crystal, symmetry, functional, mean distance from the Ti site to its 10 nearest neighbours [Å]
CoPtTi2Si4, Pm, r2SCAN, 2.743